Computed values

r²SCAN+rVV10 predicts that TcNiI₆ (P4₂/m) has a density of 5.31 g/cm^3, a signed distance to the hull of all other phases (positive above) of 41 meV per atom and a cohesive energy (E_coh) of 2.75 eV per atom. r2SCAN gives RbNb(AsO4)2 (C2/m) a density of 3.75 g/cm^3, a signed distance to the hull of all other phases (positive above) of -6 meV per atom and a cohesive energy (E_coh) of 4.90 eV per atom. optB86b-vdW predicts that SnNH₂Br (Immm) has a density of 3.74 g/cm^3. r²SCAN+U predicts that PdNiNa₂O₄ (P2/m) has a density of 5.39 g/cm^3 and a signed distance to the hull of all other phases (positive above) of -12 meV per atom. r2SCAN predicts that AgLi₂AsSe₄ (I4̄) has a density of 4.28 g/cm^3, a signed distance to the hull of all other phases (positive above) of 31 meV per atom and a cohesive energy (E_coh) of 2.96 eV per atom. r2SCAN predicts that Fe3Sb (I4/mmm) has a density of 8.58 g/cm^3, a cohesive energy (E_coh) of 4.00 eV per atom and a DOS at the Fermi level of 0.469 per eV per atom. PBE predicts that PtNi₃ (P6₃/mmc) has a density of 12.62 g/cm^3, a signed distance to the hull of all other phases (positive above) of 28 meV per atom, a cohesive energy (E_coh) of 5.00 eV per atom and a DOS at the Fermi level of 2.02 per eV per atom. r2SCAN gives OsHfSi (Ima2) a density of 14.12 g/cm^3, a cohesive energy (E_coh) of 7.29 eV per atom and a DOS at the Fermi level of 0.26 per eV per atom. PBEsol gives CoFe₃W₂ (P6₃/mmc) a density of 13.97 g/cm^3 and a DOS at the Fermi level of 0.71 per eV per atom. r²SCAN+rVV10 gives Cr₃Rb₂Se₄ (Cm) a density of 4.33 g/cm^3, a signed distance to the hull of all other phases (positive above) of 43 meV per atom and a cohesive energy (E_coh) of 3.57 eV per atom. r2SCAN predicts that LiCuSn2 (P-3m1) has a density of 6.04 g/cm^3, a cohesive energy (E_coh) of 3.11 eV per atom and a DOS at the Fermi level of 0.313 per eV per atom. r²SCAN+U+rVV10 predicts that Fe(OH)₃·H₂O (Pc) has a density of 2.99 g/cm^3 and a signed distance to the hull of all other phases (positive above) of 35 meV per atom. r2SCAN predicts that ZnPt₅As (P4/mmm) has a density of 16.90 g/cm^3, a signed distance to the hull of all other phases (positive above) of -3 meV per atom, a cohesive energy (E_coh) of 5.03 eV per atom and a DOS at the Fermi level of 0.46 per eV per atom. r2SCAN gives PtAsP (P2₁3) a density of 9.90 g/cm^3, a signed distance to the hull of all other phases (positive above) of 17 meV per atom and a cohesive energy (E_coh) of 4.65 eV per atom. PBE gives CuK₂Sb (Cmcm) a density of 3.27 g/cm^3, a signed distance to the hull of all other phases (positive above) of 1 meV per atom and a cohesive energy (E_coh) of 2.31 eV per atom. r2SCAN gives Fe₁₅Ta₂Th₂ (R3̄m) a density of 9.92 g/cm^3, a signed distance to the hull of all other phases (positive above) of 50 meV per atom, a cohesive energy (E_coh) of 5.12 eV per atom and a DOS at the Fermi level of 0.79 per eV per atom. r2SCAN predicts that InLiCs₂F₆ (P3̄m1) has a density of 4.53 g/cm^3 and a cohesive energy (E_coh) of 4.05 eV per atom. Measurements on Ga2Te3 (F-43m) find a cohesive energy of 3.04 eV per atom (heats of formation). Measurements on Ga2Te3 (sphalerite, F-43m) find a density of 5.75 g/cm³. r2SCAN predicts that Ga₂Te₃ (Cc) has a density of 5.41 g/cm^3, a signed distance to the hull of all other phases (positive above) of -3 meV per atom and a cohesive energy (E_coh) of 2.90 eV per atom. In experiments on AgBr (bromargyrite, Fm-3m), the density is 6.4772 g/cm³ (X-ray density). vdW-DF-cx predicts that AgBr (R3̄m) has a density of 5.88 g/cm^3. r2SCAN gives KSr2Nb3O10 (Cmcm) a density of 4.68 g/cm^3, a signed distance to the hull of all other phases (positive above) of 5 meV per atom and a cohesive energy (E_coh) of 6.32 eV per atom. r²SCAN+rVV10 gives Bi₂TlCl₇ (P1̄) a density of 5.07 g/cm^3, a signed distance to the hull of all other phases (positive above) of -6 meV per atom and a cohesive energy (E_coh) of 2.91 eV per atom. r²SCAN+U predicts that CdFeF4 (I4/mcm) has a density of 5.47 g/cm^3 and a signed distance to the hull of all other phases (positive above) of 46 meV per atom. PBEsol predicts that ZnThPN (R3̄m) has a density of 8.04 g/cm^3. In the lab, NbKO3 (perovskite type) shows a density of 4.62 g/cm³ (X-ray cell volume). r²SCAN+rVV10 predicts that rhombohedral NbKO₃ (R3m) has a density of 4.65 g/cm^3 and a cohesive energy (E_coh) of 6.08 eV per atom.